First-principles data

optB86b-vdW predicts that HgZnRu2Cr (Pmmn, #59) has a DOS within ~0.4 eV of EF of 0.865 states/eV per atom.
PBEsol predicts that AlPt2 (Pmma, #51) ((001) biaxial strain, ε∥ = +3%, ε⊥ = 0) has a DOS within ~0.4 eV of EF of 0.279 states/eV per atom, a strain-induced change in total energy of 38.94 meV per atom and an average of the two in-plane principal stresses (tension taken as positive) of 13.19 GPa.
PBEsol gives InAl6Sb3As4 (C2/m) (at 8 GPa) a DOS within ~0.4 eV of EF of 0.331 states/eV per atom.
PBEsol gives Be3Mn4S6Se (R3m, #160) a DOS within ~0.4 eV of EF of 0.432 states/eV per atom, a spin polarisation of the electronic states near the Fermi level of -27.38 % and a largest atomic spin magnetic moment of 4.197 μB.
LDA gives V2SnPtSe8 (C2/m, #12) a DOS within ~0.4 eV of EF of 0.674 states/eV per atom, a spin polarisation of the electronic states near the Fermi level of 54.53 % and a largest atomic spin magnetic moment of 1.363 μB.
PBEsol predicts that PbSn3Zn6Sr3Ge2 (Fmm2, #42) (same cell size and shape as Sr3Zn6Ga3PbGe2) has a DOS within ~0.4 eV of EF of 0.310 states/eV per atom.
PBEsol gives AgNiBa4O8 (Cmmm, #65) (under uniaxial strain of -2% in the [100] direction) a DOS within ~0.4 eV of EF of 0.746 states/eV per atom, a spin polarisation of the electronic states near the Fermi level of -18.19 %, a largest atomic spin magnetic moment of 0.275 μB, a strain-induced change in total energy of 2.889 meV per atom and a stress along the uniaxial loading direction (positive for tension) of -2.927 GPa.
PBEsol gives TaTi2O6 (P-31m) (P-31m order with 67% unlike pairs) a DOS within ~0.4 eV of EF of 0.569 states/eV per atom, a spin polarisation of the electronic states near the Fermi level of 19.09 % and a largest atomic spin magnetic moment of 0.211 μB.